cubic ScNi$_2$(111)/orthorhombic SnWO$_4$(010) interface
functional: r2SCAN+rVV10
shortest distance across the interface: 1.99 angstrom
interface dipole potential: -0.955 eV

tetragonal Pt$_{10}$CdSbSi$_2$ (I4/mmm, #139)
functional: rMS-RPBEl
ΔH$_f$: -0.47 eV atom⁻¹

hexagonal Ca$_2$CuAl$_3$ (P6$_3$/mmc, #194)
functional: DFT (r2SCAN)
imaginary part of the interband dielectric function at 0.5 eV: 84
imaginary part of the interband dielectric function at 0.75 eV: 64
imaginary part of the interband dielectric function at 1 eV: 47
imaginary part of the interband dielectric function at 1.25 eV: 34
imaginary part of the interband dielectric function at 1.5 eV: 23
imaginary part of the interband dielectric function at 2 eV: 18

orthorhombic Ba$_4$MgSi$_2$N$_6$ (Fddd, #70), electrons
functional: r2SCAN + SOC
peak τ-scaled power factor σS²/τ at 300 K: 8.6 ×10¹⁰ W/(m K² s)
peak τ-scaled power factor σS²/τ at 600 K: 20 ×10¹⁰ W/(m K² s)
peak τ-scaled power factor σS²/τ at 900 K: 29 ×10¹⁰ W/(m K² s)